orthorhombic SrLu2O4 (space group Pnma), at 600 K | r2SCAN | κ-weighted median phonon group velocity for transport along the least conductive direction: 2.0 km s⁻¹ | median lifetime of heat-carrying phonons along the direction of lowest thermal conductivity: 9.5 ps
ZrSiO4(101)/Ti(0001) interface | r2SCAN+rVV10 (remark: this method failed its lab check) | ideal work of separation (W_sep): 2.40 J/m^2 | min(W_sep, 2γ_metal): 2.40 J/m^2 | θ_c: 90 deg